KCu2CrCl8 (No. 2) by DFT-HSE06 => magnitude of the largest Cr magnetic moment within atomic spheres 2.76 μB, magnitude of the largest Cu magnetic moment within atomic spheres 0.66 μB, magnitude of the largest Cl magnetic moment within atomic spheres 0.14 μB
Sr5Fe4WO15 (No. 12) by DFT-HSE06 => magnitude of the largest Fe magnetic moment within atomic spheres 3.92 μB
Ba2LaF8 (Immm) by DFT-HSE06 => magnitude of the largest F magnetic moment within atomic spheres 0.39 μB
SrWF6 (No. 2) by DFT-HSE06 => magnitude of the largest W magnetic moment within atomic spheres 0.92 μB
KCrF6 (No. 148) by DFT-HSE06 => magnitude of the largest Cr magnetic moment within atomic spheres 0.86 μB
Ruddlesden-Popper K3Cu2F7 by DFT-HSE06 => magnitude of the largest Cu magnetic moment within atomic spheres 0.84 μB
Rb3CaNi2F9 (No. 164) by DFT-HSE06 => magnitude of the largest Ni magnetic moment within atomic spheres 1.76 μB
Cs4Pa3Ge4O17 (C2/m) by DFT-HSE06 => magnitude of the largest Pa magnetic moment within atomic spheres 0.51 μB